{"formula": "C10H20N4O6", "sg": "P2_1/c", "xc": "r2SCAN+rVV10", "electrons per atom (filled shells, C 2p)": 2.5, "band centre from the valence band top (filled shells, C 2p) [eV]": -5.38, "electrons per atom (filled shells, H 1s)": 0.6, "band centre from the valence band top (filled shells, H 1s) [eV]": -5.68, "electrons per atom (filled shells, O 2p)": 4.6, "band centre from the valence band top (filled shells, O 2p) [eV]": -3.72}
{"formula": "PdSbSc", "sg": "P6_3mc", "xc": "r²SCAN", "electrons per atom (filled shells, Sb 5p)": 3.9, "band centre from the Fermi level (filled shells, Sb 5p) [eV]": -4.04}